Calculated properties

GaTiSnCl6 (gallium titanium tin chloride) (C2)
functional: r2SCAN+U+rVV10
abs(CQ) for Ti: 30.2 MHz
highest Ti NQR frequency: 6.47 MHz
principal EFG component Vzz at the Sn site: 6.00 ×10²¹ V/m²
electric field gradient asymmetry η at the tin nucleus: 0.96